Simulation summary

Crystal & Space group & Functional & Result \\
\hline
LaO₆RaRuZn & Cm & r²SCAN & abs(m_spin) on Ru (SOC) 1.50 μ_B; abs(m_spin) on O (SOC) 0.12 μ_B \\
WFeNiIr & I-4m2 & r²SCAN & abs(m_spin) on W (SOC) 0.22 μ_B; abs(m_spin) on Fe (SOC) 2.77 μ_B; abs(m_spin) on Ni (SOC) 0.18 μ_B; total spin moment (SOC included) 2.68 μB per formula unit \\
V₆CoAu intermetallic & Pm3̄ & r²SCAN & abs(m_spin) on Co (SOC) 1.03 μ_B; total spin moment (SOC included) 0.55 μB per formula unit \\
CoKO₆Te & P312 & r2SCAN+U & abs(m_spin) on Co (SOC) 1.60 μ_B; total spin moment (SOC included) 2.00 μB per formula unit \\
rubidium plutonium molybdenum oxide (RbPuMo₂O₈) & P3̄m1 & r²SCAN & abs(m_spin) on Pu (SOC) 4.16 μ_B; total spin moment (SOC included) 4.87 μB per formula unit \\
O₈PaSi₂Th & I4̄m2 & r²SCAN & abs(m_spin) on Pa (SOC) 0.76 μ_B \\
cesium neptunium oxide (Cs₄NpO₅) & I4 & r2SCAN+rVV10 & abs(m_spin) on Np (SOC) 0.89 μ_B \\
thallium manganese bromide (Tl₂Mn₂Br₇) & P1̄ & r2SCAN+U+rVV10 & abs(m_spin) on Mn (SOC) 4.41 μ_B \\
barium manganese neptunium sulfide (Ba₃MnNpS₆) & R3̄c & r2SCAN+rVV10 & abs(m_spin) on Mn (SOC) 4.28 μ_B; abs(m_spin) on Np (SOC) 2.81 μ_B \\
O₁₂Te₄V & P1 & r²SCAN & abs(m_spin) on V (SOC) 0.70 μ_B \\
HfNiIrIn & F-43m & r²SCAN & abs(m_spin) on Ni (SOC) 0.58 μ_B \\
lutetium plutonium oxide (Lu₂PuO₆) & Immm & r2SCAN+U & abs(m_spin) on Pu (SOC) 2.14 μ_B \\
BCaO₅W & C2/c & r2SCAN+U & abs(m_spin) on W (SOC) 0.42 μ_B \\
Fe4Ni15Sn & P4/mmm & r²SCAN & abs(m_spin) on Fe (SOC) 3.21 μ_B; total spin moment (SOC included) 22.11 μB per formula unit \\
cesium lead manganese bromide (CsPb₂MnBr₈) & P1̄ & r2SCAN+U+rVV10 & abs(m_spin) on Mn (SOC) 4.15 μ_B; total spin moment (SOC included) 4.01 μB per formula unit \\
platinum vanadium telluride (PtV₂Te₆) & C2/m & r2SCAN+rVV10 & abs(m_spin) on V (SOC) 1.81 μ_B \\
SrEuH2I2 & P4mm & r2SCAN+rVV10 & abs(m_spin) on Eu (SOC) 6.70 μ_B; total spin moment (SOC included) 6.98 μB per formula unit \\
sodium protactinium plutonium selenide (Na₂Pa₂PuSe₆) & C2/m & r2SCAN+rVV10 & abs(m_spin) on Pa (SOC) 1.03 μ_B; abs(m_spin) on Pu (SOC) 4.89 μ_B; total spin moment (SOC included) 7.69 μB per formula unit \\
radium strontium cobalt oxide (RaSrCo₂O₆) & Amm2 & r2SCAN+U & abs(m_spin) on Co (SOC) 0.97 μ_B \\
MnCrTeO6 & C2/c & r2SCAN+U & abs(m_spin) on Mn (SOC) 3.63 μ_B; abs(m_spin) on Cr (SOC) 2.33 μ_B; total spin moment (SOC included) 7.00 μB per formula unit \\
Pu & P21/m & r²SCAN & abs(m_spin) on Pu (SOC) 4.61 μ_B \\
YVPt6 & P4/mmm & r²SCAN & abs(m_spin) on V (SOC) 1.40 μ_B \\
ytterbium americium niobium oxide (Yb₂AmNbO₆) & Pc & r²SCAN & abs(m_spin) on Am (SOC) 5.68 μ_B; total spin moment (SOC included) 6.05 μB per formula unit \\
LaCo₄Sn₆ intermetallic & I4̄2m & r²SCAN & abs(m_spin) on Co (SOC) 0.66 μ_B; total spin moment (SOC included) 2.22 μB per formula unit \\
AgPuRuO6 & C2/c & r2SCAN+U & abs(m_spin) on Ag (SOC) 0.24 μ_B; abs(m_spin) on Pu (SOC) 2.55 μ_B; abs(m_spin) on Ru (SOC) 1.16 μ_B \\
sodium lithium neptunium oxide (NaLiNpO₄) & Imma & r²SCAN & abs(m_spin) on Np (SOC) 0.84 μ_B \\
potassium cadmium plutonium oxide (K₄CdPu₃O₁₂) & Im3̄m & r²SCAN & abs(m_spin) on Pu (SOC) 1.81 μ_B; total spin moment (SOC included) 5.65 μB per formula unit \\
CrSbSe2 & R-3m & r²SCAN & abs(m_spin) on Cr (SOC) 2.85 μ_B \\
Fr2TcF7 & C2/c & r²SCAN & abs(m_spin) on Tc (SOC) 1.15 μ_B \\
Am₂CO₅ & Cmcm & r²SCAN & abs(m_spin) on Am (SOC) 5.24 μ_B; total spin moment (SOC included) 11.69 μB per formula unit \\
potassium neptunium chloride (KNp₂Cl₈) & P1̄ & r2SCAN+U & abs(m_spin) on Np (SOC) 3.19 μ_B; total spin moment (SOC included) 6.74 μB per formula unit \\
Mn3Pd12Bi & P4/mmm & r²SCAN & abs(m_spin) on Mn (SOC) 4.19 μ_B; total spin moment (SOC included) 14.73 μB per formula unit \\